Simulation summary

| Compound | Symmetry | Case | Theory | Frequency of the lowest Γ-point optical mode (negative values denote imaginary frequencies) [cm⁻¹] |
|---|---|---|---|---|
| AgPS | Pnma | pressurized to 4.5 GPa | PBEsol | -52.22 |
| Ba₂IrO₄ | I4/mmm | +0.5% biaxial strain parallel to (110) | r2SCAN | 93.35 |
| VCo₂Zn | Fm3̄m | - | r2SCAN | 226.6 |
| SrCa2Sb2 | P-3m1 | - | LDA | 76.56 |
| PbSnSe₂ | P4/mmm | -0.8% biaxial strain parallel to (001) | r2SCAN | -71.52 |
| CaLa₂Mg | P4mm | - | PBEsol | 64.42 |
| Ge₂SSe₃ | Cm | -1.2% biaxial strain parallel to (001) | HSE06+D3(BJ) | 67.67 |
| La₄RuZn | Cmmm | - | PBEsol | -36.32 |
| BaAuIn₃ | I4mm | -2% biaxial strain parallel to (110) | r2SCAN | 43.84 |
| In4N2PAs | I-42m | - | HSE06 | 83.66 |
| NbS2 | P63/mmc | - | r2SCAN+D3(BJ) | 25.33 |
| BSi₂P | I4̄2d | pressurized to 6 GPa | PBEsol | 186.3 |
| Fr4ZnSb2 | R-3m | - | r2SCAN | 18.82 |
| AuAlS₂ | P4₂/m | - | LDA | 48.14 |
| ZrNbSb | I4/mmm | -1% biaxial strain parallel to (100) | PET-MAD-S 1.6 (machine-learned potential) | 75.66 |
| Sn₂GeSi | Cm | - | PET-MAD-S 1.6 (machine-learned potential) | 45.12 |